Calculated properties

Formula; Space group; Theory; Result
NaThO(AsO4); C2/c; r2SCAN meta-GGA; "mean Na Bader volume 10.3 Å3; mean Th Bader volume 18.7 Å3; mean As Bader volume 8.1 Å3; mean O Bader volume 19.5 Å3"
α-BiBr; C2/m; r2SCAN+rVV10; "mean Bi Bader volume 32.9 Å3; mean Br Bader volume 36.4 Å3"
Cd5ZnO6; C2/m; r2SCAN meta-GGA; "mean Cd Bader volume 13.7 Å3; mean Zn Bader volume 9.4 Å3; mean O Bader volume 12.0 Å3"
BaPbMnSe3; Cmcm; r2SCAN+rVV10; "mean Ba Bader volume 28.2 Å3; mean Pb Bader volume 24.7 Å3; mean Mn Bader volume 14.6 Å3; mean Se Bader volume 35.8 Å3"